Q: What does r2SCAN give for tetragonal BaIr8P4 [I4/m, no. 87]?
A: The shortest Ir–P bond length is 2.22 angstrom and the shortest Ba–P bond length is 3.44 angstrom.